Calculated properties

Crystal & Space group & Case & Theory & Remark & Result \\
\hline
Pd₈Sn₂Se & C2/m, No. 12 & - & r²SCAN & - & absorption of a small sphere in water (400 to 700 nm) 21 μm²/μm³; absorption of a small sphere in water (700 to 1350 nm) 5.1 μm²/μm³ \\
In₂Po₅ & C2/m, No. 12 & nanosheet, 1 layer & DFT-LDA & - & cleavage energy 0.3 J/m2 \\
Ba2WO5 & Pnma & - & r²SCAN & - & percent change of axes for 1 percent of volume (a) 0.44; percent change of axes for 1 percent of volume (b) 0.28; percent change of axes for 1 percent of volume (c) 0.28 \\
UI₃Cl & C2/m, No. 12 & - & r2SCAN+rVV10 & - & electron mass (at 24° from [10−1]) 1.6 m_e; electron mass (along b) 2.5 m_e; electron mass (at 6° from [101]) 16 m_e \\
YTaAs & I4/mmm & +2.25% biaxial strain in the (001) plane, other dimensions held & HSE & without LO-TO splitting & top optical phonon 206 cm-1 \\
Ti₃FePt₁₂ & P4/mmm, No. 123 & - & r²SCAN & - & sizes of spin moments (with spin-orbit coupling, Fe) 3.63 μB \\
In2Al4Sb3As3 & P3m1 & - & HSE & - & theoretical band gap 0.3 eV \\
WSb₃(PO₄)₆ & R3, No. 146 & - & r2SCAN+U & - & field gradient Vzz (W) 1.55 ×10²¹ V/m²; field gradient's asymmetry (W) 0.00 \\
In₃GaP₄ & Pmm2, No. 25 & - & GGA-PBEsol & - & volume 24 Å³/atom \\
ScNiAl & Pnma, No. 62 & - & r²SCAN & - & shear modulus 41.8 GPa; Young's modulus 112 GPa; Poisson ratio 0.34; density 4.59 g/cm³; hydrostatic bulk modulus 116 GPa; universal anisotropy index 1.8 \\
CsB₉H₁₄ & P1̄, No. 2 & mobile holes (h⁺) & HSE06+SOC & The holes are so heavy that they may hop rather than move in bands, which the calculation assumes & highest power factor over relaxation time (300 K) 5.6 ×10¹⁰ W/(m K² s); highest power factor over relaxation time (600 K) 5.0 ×10¹⁰ W/(m K² s); highest power factor over relaxation time (900 K) 3.9 ×10¹⁰ W/(m K² s) \\
Zr3Au4Zn2 & C2/m & - & r²SCAN & metallic, and in good metals electrons carry most of the heat & bulk over shear modulus 2.68; longitudinal sound speed 4.09 km/s; transverse sound speed 2.04 km/s; mean sound speed 2.29 km/s; Debye temperature 262 K; minimum lattice thermal conductivity 0.67 W/(m K) \\
FeMoO4Cl & P4/nmm & - & r2SCAN+U+rVV10 & - & theoretical band gap 2.5 eV \\
NaCaYH₆ & P6̄, No. 174 & - & r²SCAN & - & shear modulus 37.7 GPa; Young's modulus 90.1 GPa; Poisson ratio 0.19; density 2.58 g/cm³; hydrostatic bulk modulus 48.6 GPa; universal anisotropy index 0.17 \\
Yb₇Co₄InGe₁₂ & P4/m, No. 83 & - & r²SCAN & - & plasma frequency 2.21 eV; rms Fermi velocity 2.17 ×10⁵ m/s; resistivity times mean free path 23.6 ×10⁻¹⁶ Ω m²; lowest plasma frequency 1.43 eV; highest plasma frequency 3.26 eV; resistivity times mean free path along best axis 12.0 ×10⁻¹⁶ Ω m² \\
Co(C₂H₈N₂)(C₂O₄) & P1̄, No. 2 & - & r2SCAN+rVV10 & - & Neel temperature 11 K; mean field temperature 46 K; Curie Weiss temperature -47 K \\
ZnPdPt2O6 & Cmmm & - & r2SCAN+SOC & The undoped crystal's own electrons and holes change the coefficient by 10 μV/K or more up to 10¹⁹ per cm³ at 900 K, and the second set's often at heavier doping and lower temperature too. Those values hang on the gap, and on giving electrons and holes the same relaxation time. r2SCAN usually makes a gap too narrow. HSE06 gives these bands a gap of 2.18 eV & undoped Seebeck coefficient (a, 600 K) -731 μV/K; undoped Seebeck coefficient (a, 900 K) -593 μV/K; undoped Seebeck coefficient (b, 600 K) -747 μV/K; undoped Seebeck coefficient (b, 900 K) -610 μV/K; undoped Seebeck coefficient (c, 600 K) 645 μV/K; undoped Seebeck coefficient (c, 900 K) 437 μV/K \\
Mg4TiPt5 & P4/mmm & - & r²SCAN & - & site moments (Ti) 0.53 μB \\
NaYCoCl₆ & P3̄1c, No. 163 & - & r2SCAN+U+rVV10 & - & mean Bader basin volume (Na) 9.3 Å³; mean Bader basin volume (Y) 13.9 Å³; mean Bader basin volume (Co) 10.6 Å³; mean Bader basin volume (Cl) 31.1 Å³ \\
Cs₃VO₄ & Imm2, No. 44 & on the lattice of Tl3VO4 & HISS & - & theoretical smallest direct gap 6.378 eV \\
Lu2PbAt2 & P-3m1 & - & r2SCAN+rVV10 & - & hole mass (in the ab plane) 0.44 m_e; hole mass (along c) 5.7 m_e \\
Cs2KHfOF5 & I4mm & - & r²SCAN & - & nearest neighbours (Hf–O) 1.87 Å; nearest neighbours (Hf–F) 2.05 Å; nearest neighbours (K–F) 2.58 Å; nearest neighbours (Cs–F) 3.22 Å \\
SrPt₄Zn₈ & I4/mmm, No. 139 & - & r²SCAN & - & states at the Fermi level 0.35 per eV per atom \\
Fe₃Zn & Cmmm, No. 65 & - & r²SCAN & - & resistivity times mean free path along worst axis 81.7 ×10⁻¹⁶ Ω m² \\
RbZr2(PO4)3 & R-3c & - & r²SCAN & - & highest phonon frequency 1220 cm-1; mean phonon frequency 470 cm-1; Debye temperature of the mean phonon frequency 901 K; widest phonon gap 352 cm-1; zero point energy 87.3 meV/atom; isochoric specific heat at 298 K 0.543 J/(g K) \\
a-SiSe (atomic ratio Si:Se = 10:90) & - & - & r2SCAN+rVV10 & a learned potential made the glass; this method failed its lab check; its conductivities tend to be low & Allen-Feldman thermal conductivity at 300 K 0.124 W/(m K); thermal diffusivity at 300 K 0.0994 mm²/s \\
MgCd3SeSTe2 & Pm & - & MACE-MPA-0 (machine-learned potential) & - & energy of formation -0.7 eV/atom \\
layered perovskite Na₂La₂Ti₃O₁₀ & - & n-type carriers & r2SCAN+SOC & - & Seebeck coefficient at 600 K (doping 1e+18 per cm³) -532 μV/K; Seebeck coefficient at 600 K (doping 1e+19 per cm³) -333 μV/K; Seebeck coefficient at 600 K (doping 1e+20 per cm³) -139 μV/K; Seebeck coefficient at 600 K (doping 1e+21 per cm³) -54 μV/K \\
tetragonal CoGa₃(111)/hexagonal BN(0001) & - & - & r2SCAN+rVV10 with HSE06 band edges & this method failed a lab check: a barrier's change between two metals on one substrate & electron barrier 2.96 eV; hole barrier 2.56 eV \\
HgBeTe₂ & P4̄m2, No. 115 & - & r²SCAN & - & refractive indices for light polarised (across c) 3.069; refractive indices for light polarised (along c) 3.134 \\
MgCdHg₂Se₄ & I4̄2m, No. 121 & -0.8% uniaxial strain along [100] & GGA-PBEsol & - & lowest optical phonon at the zone centre (negative if imaginary) 23.23 cm⁻¹ \\
Bi₂B₆O₉ & C2, No. 5 & - & HSE & - & theoretical least direct gap 1.08 eV \\